Simulation summary

LaMgSb3 (Pbcm)
functional: r2SCAN+rVV10
states at Fermi level with spin-orbit coupling: 0.32 per eV per atom

LaRh3Si2 (P6/mmm)
functional: r2SCAN
elastic constant (C11): 307 GPa
elastic constant (C12): 89.6 GPa
elastic constant (C13): 117 GPa
elastic constant (C33): 353 GPa
elastic constant (C44): 89.0 GPa

Sc2MgAu3 (P4/mmm)
functional: r2SCAN
absorption of a small sphere in water (400 to 700 nm): 28 μm²/μm³
absorption of a small sphere in water (700 to 1350 nm): 5.4 μm²/μm³

Rb3TeO3F3 (R3)
functional: PBEsol
volume: 19.0 Å³ per atom

LiTiPtAl (F-43m)
functional: MACE-MPA-0 (machine-learned potential)
lowest optical phonon at the zone centre (negative if imaginary): 187.1 cm⁻¹

HgGa4P4Se (R3m), at T = 600 K
functional: r2SCAN
median free path (heat carriers): 10 nm
median speed (heat carriers): 2.3 km/s
median lifetime (heat carriers): 4.6 ps

Ba2SeO5 (I4mm)
functional: r2SCAN
electronic permittivity: 3.18
ionic permittivity: 7.23
refractive index: 1.78
birefringence: 0.056
reflectance below the gap: 0.079
electronic polarisability: 13.8 Å³ per formula unit

Rb2PbMgBr6 (P21/c)
functional: r2SCAN+rVV10
energy above hull: 22 meV/atom
cohesive energy: 3.18 eV/atom
density: 4.41 g/cm³
formation energy with spin-orbit coupling: -1.601 eV/atom

LiVOF3 (P-1)
functional: r2SCAN+U+rVV10
remark: the magnetic order is undecided
largest atomic moment: 1.27 μB
magnetisation: 0.16 T
size of the spin polarisation at Fermi level: 100 %
lead of parallel spins over the best other order: 1 meV per magnetic atom

Sc5Si3/6H-SiC(000-1) metal-semiconductor junction
functional: r2SCAN with HSE06 band edges
remark: this method failed its lab check
electron barrier: 0.94 eV
hole barrier: 1.96 eV

Mn2RuSi (F-43m), (110) surface, ending in Mn2RuSi over Mn2RuSi
functional: r2SCAN
outer atoms move out from slab middle (Si): 0.01 Å
outer atoms move out from slab middle (Ru): -0.15 Å

KNa2Hg4 (I4/mmm)
functional: r2SCAN
mean Bader charge (K): 0.77 e
mean Bader charge (Na): 0.77 e
mean Bader charge (Hg): -0.58 e

Sr2Cu3P4 (Ibam)
functional: r2SCAN
absorption of a small sphere in water (400 to 700 nm): 9.5 μm²/μm³
absorption of a small sphere in water (700 to 1350 nm): 6.3 μm²/μm³

MgGe2VO6 (P21/c)
functional: r2SCAN+U
elastic constant (C46): 7.4 GPa

VAg2As2 (C2/m)
functional: r2SCAN+rVV10
formation energy: -0.14 eV per atom

CoPtAg2Al4 (P4mm)
functional: r2SCAN
density of states within about 0.2 eV of the Fermi level: 0.234 states/eV per atom
spin polarisation near the Fermi level: 4.68 %
shear modulus (Hill average): 48.80 GPa
Young's modulus (Hill average): 130.5 GPa
elastic constant C11: 190.6 GPa
elastic constant C12: 99.81 GPa

EuAt2 (P-3m1)
functional: r2SCAN+rVV10
bulk over shear modulus: 1.82
longitudinal sound speed: 1.80 km/s
transverse sound speed: 1.02 km/s
mean sound speed: 1.13 km/s
Debye temperature: 94 K
minimum lattice thermal conductivity: 0.17 W/(m K)

Ba2Ni2In (R-3m), pressure: 1 GPa
functional: HSE06
theoretical band gap: 0.00 eV

Na4Pt7Ga6(111) slab (Im-3m)
functional: r2SCAN
surface energy: 0.98 J/m²

Cs3NpO4(OH)2·3H2O (C2/c)
functional: r2SCAN
volume: 13.8 Å³ per atom

Ca3ZnGa3 (C2/m)
functional: r2SCAN
elastic constant (C44): 38.0 GPa
elastic constant (C55): 28.3 GPa
elastic constant (C66): 31.9 GPa
elastic constant (C15): -2.6 GPa
elastic constant (C25): 3.0 GPa
elastic constant (C35): 2.9 GPa

AgZnAuSiTe4 (I-4)
functional: HSE06
theoretical band gap: 1.16 eV

Au2Sn3 (P63/mmc)
functional: r2SCAN
remark: metallic, and in good metals electrons carry most of the heat
bulk over shear modulus: 4.79
longitudinal sound speed: 3.13 km/s
transverse sound speed: 1.27 km/s
mean sound speed: 1.43 km/s
Debye temperature: 147 K
minimum lattice thermal conductivity: 0.38 W/(m K)

TiNiGe(100) slab (Pnma), outermost layer Ti, subsurface Ni
functional: r2SCAN
outer atoms move out from slab middle (Ti): -0.32 Å

KSmSe2 (R-3m)
functional: r2SCAN+rVV10
distance to the next valence band: 0.00 eV

Y2BiSb (I41/amd)
functional: r2SCAN+rVV10
field gradient Vzz (Y): 0.15 ×10²¹ V/m²
field gradient's asymmetry (Y): 0.45
field gradient Vzz (Bi): 2.38 ×10²¹ V/m²
field gradient's asymmetry (Bi): 0.00
quadrupole coupling size (Bi): 24.3 MHz
highest NQR line (Bi): 4.05 MHz

C14H11Cl2N (P21)
functional: r2SCAN+rVV10
mean Bader charge (C): 0.08 e
mean Bader charge (H): 0.06 e
mean Bader charge (N): -1.28 e
mean Bader charge (Cl): -0.24 e

Ti4FeZn(110) slab (P4/mmm), d_slab = 4.2 Å
functional: PBEsol+DMFT
largest lasting moment of a d shell in the paramagnet: 0.601 μB
largest instantaneous moment of a d shell: 1.804 μB
mass enhancement of the quasiparticles: 1.485

Pt3Sn2Ge2 (C2/m)
functional: r2SCAN
electrons per atom (filled shells, Pt 5d): 9.0
band centre from the Fermi level (filled shells, Pt 5d): -3.98 eV
electrons per atom (filled shells, Sn 5s): 1.5
band centre from the Fermi level (filled shells, Sn 5s): -7.33 eV
electrons per atom (filled shells, Sn 5p): 2.4
band centre from the Fermi level (filled shells, Sn 5p): -3.34 eV

inverse spinel NiFe2O4 (Imma)
functional: r2SCAN+U
electrons per atom (filled shells, Ni 3d): 8.2
band centre from the valence band top (filled shells, Ni 3d): -2.71 eV
electrons per atom (filled shells, Fe 3d): 5.7
band centre from the valence band top (filled shells, Fe 3d): -5.90 eV
electrons per atom (filled shells, O 2p): 5.2
band centre from the valence band top (filled shells, O 2p): -3.47 eV

Ca2MnO4 (I4/mmm)
functional: PBEsol+DMFT
remark: not the ground state
largest lasting moment of a d shell in the paramagnet: 2.890 μB
largest instantaneous moment of a d shell: 3.099 μB

Sr2BiFeO6 (P21/c)
functional: r2SCAN + spin-orbit coupling
magnetic anisotropy constant: 0.0085 MJ/m³
magnetic anisotropy energy: 0.0070 meV per magnetic atom